Q: What does DFT-r2SCAN give for Bi2 I1 O4 Y1 [P4/mmm, tetragonal] (T = 600 K)?
A: The frequency below which heat is carried (50%) is 70 cm-1 and the frequency below which heat is carried (90%) is 300 cm-1.

Q: What does r2SCAN+U give for Fe1 O6 Sc1 Te1 [P4_2nm, tetragonal] (T = 300 K)?
A: The frequency below which heat is carried (50%) is 83 cm-1 and the frequency below which heat is carried (90%) is 180 cm-1.

Q: What does DFT-r2SCAN give for AgCuAl2S4 (silver copper aluminum sulfide) [I-42m, tetragonal] (T = 300 K)?
A: The frequency below which heat is carried (50%) is 60 cm-1 and the frequency below which heat is carried (90%) is 205 cm-1.

Q: What does r2SCAN+rVV10 give for In2AlAs3 (indium aluminum arsenide) [I-4m2, tetragonal] (T = 600 K)?
A: The frequency below which heat is carried (50%) is 36 cm-1 and the frequency below which heat is carried (90%) is 98 cm-1.

Q: What does r2SCAN+rVV10 give for Sr5SeS4 [C2/m] (at 300 K)?
A: The frequency below which heat is carried (50%) is 58 cm-1 and the frequency below which heat is carried (90%) is 125 cm-1.

Task: estimate the DFT-r2SCAN result for aragonite-type strontium carbonate (T = 300 K).
Answer: frequency below which heat is carried (50%) 70 cm-1

Q: What does r2SCAN+rVV10 give for silver gallium telluride (AgGaTe2) [R3m, rhombohedral] (T = 300 K)?
A: The frequency below which heat is carried (50%) is 26 cm-1 and the frequency below which heat is carried (90%) is 75 cm-1.

Q: What does DFT-r2SCAN give for Ag1 As1 Ge1 O5 [C2/c, monoclinic] (T = 300 K)?
A: The frequency below which heat is carried (50%) is 64 cm-1 and the frequency below which heat is carried (90%) is 302 cm-1.

Task: estimate the DFT-r2SCAN result for Sr2Pd2In intermetallic [C2/c, monoclinic] (T = 300 K).
Answer: frequency below which heat is carried (50%) 43 cm-1 and frequency below which heat is carried (90%) 97 cm-1

Q: What does DFT-r2SCAN give for TiMnPtAl [F-43m] (at 600 K)?
A: The frequency below which heat is carried (50%) is 77 cm-1 and the frequency below which heat is carried (90%) is 271 cm-1.

Task: estimate the DFT-r2SCAN result for Sr3ScRhO6 (strontium scandium rhodium oxide) [R-3c, rhombohedral] (T = 300 K).
Answer: frequency below which heat is carried (50%) 86 cm-1 and frequency below which heat is carried (90%) 248 cm-1

Q: What does DFT-r2SCAN give for tetragonal molybdenum monoboride (T = 300 K)?
A: The frequency below which heat is carried (50%) is 138 cm-1 and the frequency below which heat is carried (90%) is 197 cm-1.

Q: What does DFT-r2SCAN give for calcium fluoride (CaF2) [P4_2/mnm, tetragonal] (T = 300 K)?
A: The frequency below which heat is carried (50%) is 103 cm-1 and the frequency below which heat is carried (90%) is 251 cm-1.

Task: estimate the DFT-r2SCAN result for Ba4Hf3TiO12 [Amm2] (at 600 K).
Answer: frequency below which heat is carried (50%) 90 cm-1 and frequency below which heat is carried (90%) 321 cm-1

Q: What does r2SCAN+U give for MgMnVF6 (magnesium manganese vanadium fluoride) [P4_2nm, tetragonal] (T = 300 K)?
A: The frequency below which heat is carried (50%) is 81 cm-1 and the frequency below which heat is carried (90%) is 191 cm-1.

Q: What does DFT-r2SCAN give for Sr2V2O7 [P-1] (at 600 K)?
A: The frequency below which heat is carried (50%) is 50 cm-1 and the frequency below which heat is carried (90%) is 411 cm-1.

Q: What does r2SCAN+rVV10 give for La4 N2 Te3 [Pnma, orthorhombic] (T = 600 K)?
A: The frequency below which heat is carried (50%) is 34 cm-1 and the frequency below which heat is carried (90%) is 351 cm-1.

Task: estimate the DFT-r2SCAN result for Ba1 Li2 S4 Si1 [I-42m, tetragonal] (T = 300 K).
Answer: frequency below which heat is carried (50%) 48 cm-1 and frequency below which heat is carried (90%) 137 cm-1

Task: estimate the r2SCAN+rVV10 result for As1 Ga1 In1 P1 [R3m, rhombohedral] (T = 600 K).
Answer: frequency below which heat is carried (50%) 44 cm-1 and frequency below which heat is carried (90%) 102 cm-1

Q: What does DFT-r2SCAN give for Tl2SnO3 (thallium tin oxide) [Pnma, orthorhombic] (T = 300 K)?
A: The frequency below which heat is carried (50%) is 76 cm-1 and the frequency below which heat is carried (90%) is 218 cm-1.

Q: What does r2SCAN+rVV10 give for CuGa5Te8 (copper gallium telluride) [P-42m, tetragonal] (T = 600 K)?
A: The frequency below which heat is carried (50%) is 33 cm-1 and the frequency below which heat is carried (90%) is 67 cm-1.

Task: estimate the DFT-r2SCAN result for BeZnGe2As4 [I-4] (at 300 K).
Answer: frequency below which heat is carried (50%) 52 cm-1 and frequency below which heat is carried (90%) 105 cm-1

Q: What does DFT-r2SCAN give for magnesium peroxide (MgO2) [Pa-3, cubic] (T = 300 K)?
A: The frequency below which heat is carried (50%) is 168 cm-1 and the frequency below which heat is carried (90%) is 345 cm-1.

Task: estimate the r2SCAN+rVV10 result for KPrSiS4 [P21] (at 300 K).
Answer: frequency below which heat is carried (50%) 32 cm-1 and frequency below which heat is carried (90%) 173 cm-1